Calculated properties

When BaCF [C2/m] (sheared by +1.5% between the [100] and [010] axes) is calculated with mBJ, the computed minimum direct band gap is 5.009 eV.

When SrCaZnSbAs [Cmc21] is calculated with r2SCAN and r2SCAN+rVV10, the high-frequency dielectric constant is 10.1, the ε_ion is 6.31, the RI is 3.18, the birefringence magnitude is 0.093, the reflectivity below the band gap is 0.272 and the electronic contribution to the polarizability is 24.5 Å³ per formula unit.